Crystal, Symmetry, Functional, Result
silicon nitride, R-3, r2SCAN meta-GGA, "unit-cell volume (hexagonal axes, 84 atoms) 867.7 Å³; volume per atom 10.33 Å³"
V2MnCoIr2Ga2, P-4m2, r2SCAN meta-GGA, unit cell volume 106.6 Å³; number of formula units Z 1
Ca3ZnMn2N4, P3m1, r2SCAN+rVV10, volume of the unit cell 137.4 Å³; number of formula units Z 1
Al6N5Sb, Cm, r2SCAN meta-GGA, volume of the conventional unit cell 324.7 Å³; number of formula units Z 2; volume per atom 13.53 Å³
KRbCs4As2, P-6m2, PET-MAD-S 1.6 (machine-learned potential), unit cell volume 362.5 Å³; number of formula units Z 1
CoNiFe6, Cmmm, r2SCAN meta-GGA, unit cell volume (16 atoms) 183.5 Å³
bismuthinite (bismuth sulfide), -, MACE-MPA-0+D3(BJ) (machine-learned potential), unit cell volume (Z = 4) 487.5 Å³; volume per atom 24.38 Å³
Ra5CmO6, C2/m, r2SCAN meta-GGA, volume of the conventional unit cell (24 atoms) 521.8 Å³
nickel carbide, P6_322, PET-OMat-S (machine-learned potential), volume of the conventional unit cell 78.23 Å³; number of atoms in the cell 8
Ga2ZnSiAs2P2, Fmm2, MACE-MPA-0 (machine-learned potential), volume of the conventional unit cell (32 atoms) 689.1 Å³
Cd2Zn3O5, Cm, PBE+D3(BJ), cell volume V 275.9 Å³; number of formula units Z 2; volume per atom 13.80 Å³
YScCuAg, P4mm, r2SCAN meta-GGA, volume of the conventional unit cell (4 atoms) 81.04 Å³